{"compound": "Cl6IrK", "space_group": "F-43m", "method": "r2SCAN+rVV10", "Ir local moment [Bohr magnetons]": 0.91, "Cl local moment [Bohr magnetons]": 0.11}
{"compound": "Nb2O8Pu", "space_group": "C2/m", "method": "r2SCAN+U", "Pu local moment [Bohr magnetons]": 1.66}
{"compound": "Co4FeZr", "space_group": "F-43m", "method": "r²SCAN", "Zr local moment [Bohr magnetons]": -0.41, "Fe local moment [Bohr magnetons]": 3.13, "Co local moment [Bohr magnetons]": 1.71}
{"compound": "LiNaO3Rh", "space_group": "C2/m", "method": "r²SCAN", "Rh local moment [Bohr magnetons]": 0.51}
{"compound": "GeMnMoRh", "space_group": "F-43m", "method": "r²SCAN", "Mo local moment [Bohr magnetons]": -1.07, "Mn local moment [Bohr magnetons]": 3.28, "Rh local moment [Bohr magnetons]": 0.11}
{"compound": "Cr2GaMnTe6", "space_group": "R3", "method": "r2SCAN+rVV10", "Mn local moment [Bohr magnetons]": 4.02, "Ga local moment [Bohr magnetons]": 0.08}
{"compound": "TlReCl6", "space_group": "C2/c", "method": "r2SCAN+rVV10", "Tl local moment [Bohr magnetons]": -0.03, "Re local moment [Bohr magnetons]": 1.28}
{"compound": "CsF6Na2Pu", "space_group": "R3", "method": "r²SCAN", "Pu local moment [Bohr magnetons]": 4.36}
{"compound": "AgF11NaZr2", "space_group": "P-1", "method": "r²SCAN", "Ag local moment [Bohr magnetons]": 0.62}
{"compound": "AgSeO3", "space_group": "P21/m", "method": "r2SCAN+rVV10", "Ag local moment [Bohr magnetons]": 0.22}
{"compound": "FeNiPtTi", "space_group": "Pmmm", "method": "r²SCAN", "Ti local moment [Bohr magnetons]": -0.72, "Fe local moment [Bohr magnetons]": 2.60, "Ni local moment [Bohr magnetons]": 0.29, "Pt local moment [Bohr magnetons]": 0.11}
{"compound": "Cl6Fr2U", "space_group": "P-3m1", "method": "r2SCAN+U", "U local moment [Bohr magnetons]": 1.88}